- AlZnAsSe [No. 160], N incorporated on the Se sublattice, at the chemical potential limit most favorable to the defect: r2SCAN with HSE06 band edges formation energy with Fermi level in mid gap 2.21 eV